Simulation summary

According to r2SCAN meta-GGA, AuGaMg4Si (P4/mmm) has a magnetic moment of 0.00 μB/formula unit. At the r2SCAN meta-GGA level, CuIn3Si2 (C2/m) shows a magnetic moment of 0.00 μB/formula unit. At the rev-vdW-DF2 level, BiLa2NaSeTe (P-3m1) shows a magnetic moment of 0.00 μB/formula unit. At the r2SCAN meta-GGA level, Zr3O (P6222) shows a magnetic moment of 0.00 μB/formula unit. According to HSE06 hybrid DFT, AgF6GaTl2 (Fm-3m) has a magnetic moment of 0.00 μB/formula unit. According to HSE12, CuIn3Nd (I4mm) (remark: another spin order may be lower) has a magnetic moment of 3.10 μB/formula unit. At the r2SCAN meta-GGA level, Al2InO6Sc (Pmc21) shows a magnetic moment of 0.00 μB/formula unit. According to rev-vdW-DF2, BiTe2 (P-3m1) has a magnetic moment of 0.00 μB/formula unit. At the r2SCAN meta-GGA level, CdFeSTe (Pmmm) shows a magnetic moment of 0.00 μB/formula unit. At the HSE12 level, BaCo2F6 (P-31m) shows a magnetic moment of 6.00 μB/formula unit. At the r2SCAN meta-GGA level, NdRhGe3 (I4mm) (remark: 4f moments left out) shows a magnetic moment of 0.00 μB/formula unit. At the r2SCAN+D4 level, B2O6Te (P-1) shows a magnetic moment of 0.00 μB/formula unit. At the r2SCAN meta-GGA level, BIr5ReTa2 (P4/nmm) shows a magnetic moment of 0.00 μB/formula unit. At the r2SCAN meta-GGA level, beta-zirconium molybdate shows a magnetic moment of 0.00 μB/formula unit. According to r2SCAN meta-GGA, Mg3Rh (P63/mmc) has a magnetic moment of 0.00 μB/formula unit. According to r2SCAN meta-GGA, SrIr2O6 (P-31m) (remark: the magnetic order is undecided) has a magnetic moment of 0.00 μB/formula unit.